Calculated properties

[HSE06@PBE] tetragonal ordered Sn0.5Si0.5O2 [I-4, No. 82], (100) slab, 5.3 Å slab: calculated band gap = 4.29 eV